DFT-PBE run on tetragonal Al1 Co1 Ga1 Ru1 (P4mm) finished: unit cell volume (4 atoms) = 51.24 Å³, volume per atom = 12.81 Å³
DFT-r2SCAN run on orthorhombic Au1 Y2 (Pnma) finished: unit cell volume (Z = 4) = 317.3 Å³, volume per atom = 26.44 Å³
DFT-r2SCAN run on shandite Ni₃Sn₂S₂ finished: unit cell volume (hexagonal axes) = 342.2 Å³, number of formula units Z = 3
DFT-PBE run on CsCl-type ZnSc finished: unit cell volume = 37.73 Å³, number of atoms in the cell = 2, volume per atom = 18.86 Å³
DFT-PBE run on tetragonal La1 O4 Ta1 (P-4m2) finished: unit cell volume = 76.69 Å³, number of atoms in the cell = 6
DFT-r2SCAN run on orthorhombic F5 Rb1 Th1 (Pbcm) finished: unit cell volume = 462.6 Å³, number of formula units Z = 4
vdW-DF3-opt2 run on Rh2Sn (Pnma) finished: unit cell volume (Z = 4) = 189.6 Å³
DFT-r2SCAN run on tetragonal Ga1 Mn2 W1 (P4/mmm) (remark: doubtful) finished: unit cell volume (Z = 1) = 57.23 Å³, volume per atom = 14.31 Å³